ordered ZnTe0.5Se0.5 in P-4m2 (300 K) was studied in r2SCAN+rVV10, where its cubic anharmonic force as a percentage of the harmonic force at classical thermal displacements equals 21, its percentage contribution of four-phonon processes to the scattering of heat-carrying phonons equals 17 and its percentage contribution of tunneling to thermal conductivity equals 0.00. Li2ScAg11B4 in P-3m1 (spin-orbit: if heavy) was studied in r²SCAN, where its line resistivity at 8 nm linewidth and 300 K (square cross-section, r2SCAN with any spin-orbit coupling correction) equals 8.1 uOhm cm. MnH2F6 in C2/c was studied in HSE, where its max abs(m) in Mn atomic spheres equals 2.40 μB. Within r²SCAN, Sr3Ag3In8 in Immm is found to have a bulk modulus of 49 GPa.